Calculated properties

Pa3Ni4Si4 (space group Immm); DFT (r2SCAN); ΔEf: -0.76 eV/atom
orthorhombic Cl₃FRb₂V (space group No. 71); hybrid DFT (HSE06) (remark: not the ground state); ΔEf: -2.27 eV/atom
triclinic C₂F₉N₂Na₂O₃S₂Sb₅ (space group No. 2); r²SCAN+rVV10; ΔEf: -1.69 eV/atom
chalcopyrite AgGaSe₂ (space group No. 122); HSEsol; ΔEf: -0.56 eV/atom; vs experiment: formation enthalpy -239.4 kJ/mol (298 K, EMF)
orthorhombic AlGa₂Ru₃ (space group No. 65); DFT (r2SCAN); ΔEf: -0.46 eV/atom
orthorhombic AgCuRuTa (space group No. 47); AM05; ΔEf: 0.12 eV/atom
triclinic Cu₂Mo₄O₁₃ (space group No. 2); DFT (r2SCAN); ΔEf: -1.80 eV/atom
monoclinic H₇LuMgTi (space group No. 14); r²SCAN+rVV10; ΔEf: -0.49 eV/atom
orthorhombic OsTe₂ (space group No. 58); DFT (r2SCAN); ΔEf: -0.15 eV/atom
MgPtAgIn (space group F-43m); DFT (PBEsol); ΔEf: -0.45 eV/atom
Na4Zn2FeCuF12 (space group Cm); DFT (r2SCAN) (remark: doubtful: it includes the strain energy of another functional's geometry); ΔEf: -2.63 eV/atom
cubic IrSbTe (space group No. 198); r²SCAN+D4; ΔEf: -0.49 eV/atom
Mn2HS (space group Cmcm); DFT (r2SCAN); ΔEf: -0.46 eV/atom
monoclinic S₅TeVW₂ (space group No. 8); HSE06+D3(BJ) (remark: doubtful: it includes the strain energy of another functional's geometry); ΔEf: -0.86 eV/atom
Zr2WS2Se4 (space group P3m1); rev-vdW-DF2; ΔEf: -1.05 eV/atom
monoclinic MoO₉Te₃ (space group No. 4); r²SCAN+rVV10; ΔEf: -1.40 eV/atom
orthorhombic AsCoSc₂ (space group No. 59); DFT (r2SCAN); ΔEf: -0.83 eV/atom
triclinic C₁₆H₂₂N₄NiO₁₀S₂ (space group No. 2); r²SCAN+rVV10; ΔEf: -0.47 eV/atom
InGaSSe (space group P63mc); r²SCAN+D3(BJ)-ATM; ΔEf: -0.68 eV/atom
tetragonal CuLa₂Pd₃Si₄ (space group No. 115); DFT (r2SCAN); ΔEf: -0.84 eV/atom
monoclinic GeO₈SrV₂ (space group No. 15); DFT (r2SCAN); ΔEf: -2.58 eV/atom
trigonal MoO₉Ra₃Y₂ (space group No. 164); DFT (r2SCAN); ΔEf: -3.13 eV/atom
trigonal ordered LiBa₀.₇₅Sr₀.₂₅P (space group No. 164); hybrid DFT (HSE06); ΔEf: -1.06 eV/atom
Li2HgSnSeTe3 (space group Cm); DFT-LDA (remark: doubtful: it includes the strain energy of another functional's geometry); ΔEf: -0.50 eV/atom